Calculated properties

1. Cr2Li3Mn2O8 (P-1): DFT-HSE06 sizes of the largest moments within atomic spheres (Mn) 3.35 μB, sizes of the largest moments within atomic spheres (Cr) 2.45 μB